[DFT (r2SCAN)] Ta8Ir (space group I4/mmm): resistivity times mean free path along worst axis = 13.8 ×10⁻¹⁶ Ω m²
[r²SCAN+rVV10] Na2PaI8 (space group C2/m): field gradient Vzz (Na) = -0.79 ×10²¹ V/m², field gradient's asymmetry (Na) = 0.62, quadrupole coupling size (Na) = 1.99 MHz, highest NQR line (Na) = 1.06 MHz
[DFT (r2SCAN)] In2Ti2Mo2N3 (space group R-3m), neutral In vacancy: change of the net moment by a vacancy = 0.00 μB
[r²SCAN+U] CaVSi2O6 (space group C2/c): mean field temperature = 329 K, Curie Weiss temperature = -330 K, magnon bandwidth = 57 meV, fastest magnon speed = 22 km/s, slowest magnon speed = 4.1 km/s
[DFT (r2SCAN)] BaSi2P2 (space group P4_2mc) (remark: without LO-TO splitting): top optical phonon = 479 cm-1
[DFT (r2SCAN)] vanthoffite Na6Mg(SO4)4: mean Bader basin volume (Na) = 8.5 Å³, mean Bader basin volume (Mg) = 4.7 Å³, mean Bader basin volume (S) = 3.5 Å³, mean Bader basin volume (O) = 16.4 Å³
[rev-vdW-DF2] Sn2Sb2Te5 (space group P-3m1) (remark: doubtful: the gap is so narrow that the bands may be crossed or inverted): calculated smallest direct gap = 0.113 eV
[r²SCAN+rVV10] InTeAt (space group P2_1/c): electrons per atom (filled shells, In 5s) = 1.1, band centre from the valence band top (filled shells, In 5s) = -5.44 eV, electrons per atom (filled shells, In 5p) = 1.7, electrons per atom (filled shells, Te 5s) = 1.7, band centre from the valence band top (filled shells, Te 5s) = -10.56 eV, electrons per atom (filled shells, Te 5p) = 4.2